Calculated properties

Compound, Space group, Theory, ΔH_f [eV atom⁻¹]
ZrTiSnS₆, "P3m1, trigonal", rVV10, -1.19